Simulation summary

Calculations on rhombohedral In₂Ga₅P₅Sb₂ in R3m, rhombohedral (1 GPa) with r2SCAN meta-GGA yield a relative volume variation of -1.407 %.
With r2SCAN with HSE06 band edges, we obtain for the interface between Lu₃Si₅ and Si(110), with segregated Sn (remark: this method failed its lab check) an electron injection barrier of 0.67 eV and a hole injection barrier of 0.44 eV.
With r2SCAN+rVV10, we obtain for rhombohedral SnTe in R3m, rhombohedral (remark: may be too low, without LO-TO splitting) a maximum phonon frequency of 133 cm-1.
With r2SCAN with HSE06 band edges, we obtain for the point defect In_Si in beta-MoSi₂ in P6₂22, hexagonal an acceptor ionization energy (0/1-) of 0.00 eV and a transition level ε(0/1-) measured down from the CBM of 0.54 eV.
With r2SCAN meta-GGA, we obtain for monoclinic Ca₈PdZn₂ in C2/m, monoclinic a magnetization of 0.015 T and a P(E_F) of 0.0 %.
Calculations on the MgSeTe (Te content 87.5%)/Cd₀.₈₇₅Mg₀.₁₂₅Se₀.₂₅Te₀.₇₅ interface, strained to Hg₀.₂₅Mg₀.₇₅Te (001) with HSE06 + spin-orbit coupling yield a conduction band offset ΔE_c (positive if lower in MgSe₀.₁₂₅Te₀.₈₇₅) of -0.991 eV, a valence band offset ΔE_v (positive if lower in Cd₀.₈₇₅Mg₀.₁₂₅Se₀.₂₅Te₀.₇₅) of -0.515 eV, a theoretical band gap E_g of MgSe₀.₁₂₅Te₀.₈₇₅ of 2.810 eV and a theoretical band gap E_g of Cd₀.₈₇₅Mg₀.₁₂₅Se₀.₂₅Te₀.₇₅ of 1.304 eV.
Calculations on monoclinic CuNiP₂O₇ in C2, monoclinic with r2SCAN+U yield an average Cu vibrational frequency ω_av of 169 cm-1, an average Ni vibrational frequency ω_av of 212 cm-1, an average P vibrational frequency ω_av of 641 cm-1 and an average O vibrational frequency ω_av of 525 cm-1.
With r2SCAN meta-GGA, we obtain for amorphous Si90Al10 oxynitride with 35% N (remark: a learned potential made the glass) an energy of formation (E_form) of -2.174 eV/atom.
With r2SCAN meta-GGA, we obtain for orthorhombic CaPtIn₂ in Cmcm, orthorhombic a real permittivity ε′ at 633 nm of -2.6 and an imaginary part of the relative permittivity at 633 nm of 16.
With r2SCAN meta-GGA, we obtain for orthorhombic YScS₃ in Pnma, orthorhombic (evaluated at temperature T = 600 K) a phonon thermal conductivity (κ_ph) of 1.3 W/m-K, a κ_L (isotopically pure) of 1.3 W/m-K, a phonon thermal conductivity κ_ph in grains of size 100 nm of 1.2 W/m-K, a lattice heat diffusivity of 0.67 mm²/s, a C_V of 1.97 MJ/(m³ K) and a heat-capacity-weighted anharmonic phonon linewidth as a percentage of frequency of 5.4.
Calculations on Sn_Ge at the NiGe(101)/Ge(111) interface (at a coverage of 1.79 × 10¹⁴ atoms cm⁻²) with HSE06 hybrid DFT (remark: a coarse k-mesh; an idealized interface; the same calculation in r2SCAN failed its lab check) yield a ΔΦ_Bn (doped − undoped) of -0.01 eV.
Calculations on triclinic Ca₂CuOsO₆ in P-1, triclinic with r2SCAN+U yield a theoretical E_g of 0.00 eV.
With r2SCAN meta-GGA, we obtain for monoclinic Na₂Mo₂O₅(SeO₃)₂ in C2/c, monoclinic an electron occupation of the 4d subshell per molybdenum atom of 3.4, an occupied Mo 4d band centre relative to the VBM of -4.14 eV, an electron occupation of the 4p subshell per selenium atom of 2.1, an occupied Se 4p band centre relative to the VBM of -4.65 eV, an electron occupation of the 2p subshell per oxygen atom of 4.8 and an occupied O 2p band centre relative to the VBM of -2.51 eV.
With HSE06 hybrid DFT, we obtain for cubic HfAuCu₄ in F-43m, cubic ((001)-plane biaxial strain: +2%) a minimum optical phonon frequency ω_min at the Γ point (imaginary modes negative) of 86.67 cm-1.
With revPBE+D3, we obtain for rutile MnF₂ (remark: D3 may have made this false) a spin moment of manganese of 4.17 Bohr magnetons. Measurements on it find an ordered moment of 5 μB (rutile, for Mn).
With DFT (PBEsol), we obtain for NiSi2 in Fm-3m a DOS within ~0.2 eV of E_F of 0.300 states/eV per atom, an average Fermi velocity of 6.602 10⁵ m/s, a Hill shear modulus of 51.73 GPa, a Young's modulus E in the Hill approximation of 140.0 GPa, an elastic constant C11 of 198.9 GPa and an elastic constant C12 of 138.8 GPa.